| crystal | space group | case | theory | remark | result |
|---|---|---|---|---|---|
| Y5PtSb2 | Pnma | - | r2SCAN+rVV10 | - | Vzz at the Sb nucleus -5.52 ×10²¹ V/m²; ηQ(Sb) 0.87; modulus of the antimony nuclear quadrupole coupling e²Qq/h 72.5 MHz; highest ν_NQR(Sb) 19.6 MHz |
| beryllium diphosphide (BeP2) | C2/c | oxygen-on-phosphorus substitution (O_P), site 8f at 0.17 0.06 0.92 | DD-RSH-CAM | - | (0/-) defect level above the top of the valence band 0.95 eV; (0/-) defect level below the bottom of the conduction band 0.63 eV |
| CsSnSb | P63mc | - | r2SCAN+rVV10 | - | inverse volume compressibility 24.6 GPa |
| Ca2MgSbAs | Cmc21 | - | r2SCAN+rVV10 | - | max. phonon frequency 303 cm⁻¹; highest longitudinal-optic mode frequency at the Brillouin zone centre 303 cm⁻¹; mean vibrational frequency 161 cm⁻¹; TD derived from the average phonon frequency 308 K; maximum phonon gap width Δω_max 0 cm⁻¹; energy of zero-point lattice vibrations 29.9 meV/atom |
| ordered Sc0.6Al0.4N | R-3m | - | DFT (PBEsol) | - | min. optical phonon freq. at Γ (imag. as negative) 121.8 cm⁻¹ |
| ZnGa2GeO6 | P4/mmm | - | DFT (r2SCAN) | - | mass density 5.797 g/cm³; mean NN distance 1.967 Å; cell length a 3.675 Å; unit cell dimension c 7.919 Å; average distance from the Ga site to its 12 nearest neighbors 2.690 Å |
| Ba2Ag7In | P-4m2 | - | DFT (r2SCAN) | - | 5d-projected local density of states at the Fermi level per eV per barium atom 0.52; 4d-projected local density of states at the Fermi level per eV per silver atom 0.034; 5s-projected local density of states at the Fermi level per eV per indium atom 0.053; 5p-projected local density of states at the Fermi level per eV per indium atom 0.77 |
| AgWSbO6 | P-31c | - | DFT (r2SCAN) | without LO-TO splitting | maximum zone-center phonon frequency (no LO-TO splitting) 769 cm⁻¹ |
| ordered In0.75Al0.25P | P-43m | phosphorus antisite on the aluminum site (P_Al) | r2SCAN with HSE06 band edges | - | no. of unpaired electrons for defect charge +2 0.00; no. of unpaired electrons for defect charge +1 1; no. of unpaired electrons for defect charge 0 0.00; no. of unpaired electrons for defect charge -1 1 |
| Zr3Ti3NbN7 | Cm | hydrogen-on-nitrogen substitution (H_N) (site 1 of 7), 1 in 21 | DFT (PBEsol) | - | substitution energy 2.38 eV |
| ThCdAs2 | P3m1 | elements: metals | r2SCAN+rVV10 | - | energy cost of the most favourable interchange of two atoms of different species 1.53 eV |
| Nb4NiP | P4/mcc | - | DFT (r2SCAN) | - | average imaginary part of the interband relative permittivity (800–2500 nm) 51 |